Calculated properties

- Ta3NbPt in P21/m: r2SCAN real permittivity ε′ at 633 nm -6.3, imaginary part of the relative permittivity at 633 nm 27
- Ta7Nb2 in P-3m1: r2SCAN real permittivity ε′ at 633 nm -3.7, imaginary part of the relative permittivity at 633 nm 7.7
- Mg$_{6}$In$_{5}$Ga in Cmmm: r2SCAN real permittivity ε′ at 633 nm -23, imaginary part of the relative permittivity at 633 nm 36
- CuMn$_{2}$S$_{4}$ in Fd$\bar{3}$m: r2SCAN real permittivity ε′ at 633 nm 1.4, imaginary part of the relative permittivity at 633 nm 11
- CmIr3P in I4mm: r2SCAN real permittivity ε′ at 633 nm 0.24, imaginary part of the relative permittivity at 633 nm 22
- SrPtGa$_{2}$Si in Imm2: r2SCAN real permittivity ε′ at 633 nm 4.4, imaginary part of the relative permittivity at 633 nm 17
- Sc$_{2}$MnSnC in P4/mmm: r2SCAN real permittivity ε′ at 633 nm 4.0, imaginary part of the relative permittivity at 633 nm 13
- Mg$_{3}$Zn$_{2}$As$_{4}$ in C2/m: r2SCAN real permittivity ε′ at 633 nm 14, imaginary part of the relative permittivity at 633 nm 4.2
- Sc$_{2}$VC$_{2}$ in C2/c: r2SCAN real permittivity ε′ at 633 nm 5.9, imaginary part of the relative permittivity at 633 nm 8.5
- Pd$_{9}$Bi$_{2}$Sb in P4/mmm: r2SCAN real permittivity ε′ at 633 nm -7.4, imaginary part of the relative permittivity at 633 nm 35
- Ba$_{2}$Ni$_{5}$Zn$_{12}$ in R$\bar{3}$m: r2SCAN real permittivity ε′ at 633 nm -2.1, imaginary part of the relative permittivity at 633 nm 19
- Y4Ni4Bi3Sb5 in P-4m2: r2SCAN real permittivity ε′ at 633 nm 0.34, imaginary part of the relative permittivity at 633 nm 9.9
- YAu$_{4}$Bi in P6/mmm: r2SCAN real permittivity ε′ at 633 nm -15, imaginary part of the relative permittivity at 633 nm 19
- La$_{2}$Pd$_{3}$AuSi$_{4}$ in P$\bar{4}$m2: r2SCAN real permittivity ε′ at 633 nm -0.68, imaginary part of the relative permittivity at 633 nm 14
- Ag in Im-3m: r2SCAN real permittivity ε′ at 633 nm -18, imaginary part of the relative permittivity at 633 nm 1.2
- Ta$_{3}$NbW$_{2}$ in P4/mmm: r2SCAN real permittivity ε′ at 633 nm -3.1, imaginary part of the relative permittivity at 633 nm 17
- Ti$_{2}$MnPt in P4/mmm: r2SCAN real permittivity ε′ at 633 nm 11, imaginary part of the relative permittivity at 633 nm 27
- ScMgFe$_{4}$ in F$\bar{4}$3m: r2SCAN real permittivity ε′ at 633 nm -5.1, imaginary part of the relative permittivity at 633 nm 14
- BaPd4SnAs2 in P4/mmm: r2SCAN real permittivity ε′ at 633 nm -6.4, imaginary part of the relative permittivity at 633 nm 9.5
- YVGe$_{3}$ in P6$_{3}$/mmc: r2SCAN real permittivity ε′ at 633 nm 21, imaginary part of the relative permittivity at 633 nm 29
- Hf$_{2}$Cu$_{2}$Ga$_{3}$ in Cmcm: r2SCAN real permittivity ε′ at 633 nm 5.7, imaginary part of the relative permittivity at 633 nm 22
- Zr$_{5}$Sn$_{3}$Si in P6$_{3}$/mcm: r2SCAN real permittivity ε′ at 633 nm 5.9, imaginary part of the relative permittivity at 633 nm 23
- YCo$_{4}$Ge$_{6}$ in I$\bar{4}$2m: r2SCAN real permittivity ε′ at 633 nm 19, imaginary part of the relative permittivity at 633 nm 21
- CaAgBi in Pnma: r2SCAN+rVV10 real permittivity ε′ at 633 nm 20, imaginary part of the relative permittivity at 633 nm 14
- MgZr$_{2}$Pt$_{9}$ in P4/mmm: r2SCAN real permittivity ε′ at 633 nm 15, imaginary part of the relative permittivity at 633 nm 39
- Y$_{5}$Ni$_{2}$As in I4/mcm: r2SCAN real permittivity ε′ at 633 nm -0.93, imaginary part of the relative permittivity at 633 nm 16
- La$_{2}$AgZn$_{4}$In$_{3}$ in P$\bar{4}$m2: r2SCAN real permittivity ε′ at 633 nm -2.5, imaginary part of the relative permittivity at 633 nm 22
- Ta3CrB8 in P6/mmm: r2SCAN real permittivity ε′ at 633 nm -12, imaginary part of the relative permittivity at 633 nm 20
- TiTaW$_{3}$ in Cm: r2SCAN real permittivity ε′ at 633 nm -1.4, imaginary part of the relative permittivity at 633 nm 24
- NbPdS$_{2}$ in P6$_{3}$/mmc: r2SCAN real permittivity ε′ at 633 nm 4.4, imaginary part of the relative permittivity at 633 nm 9.0
- Y$_{3}$Ru$_{2}$Ga in P4/mmm: r2SCAN real permittivity ε′ at 633 nm -2.5, imaginary part of the relative permittivity at 633 nm 15
- CaNi$_{5}$As$_{3}$ in Cmcm: r2SCAN real permittivity ε′ at 633 nm -4.4, imaginary part of the relative permittivity at 633 nm 18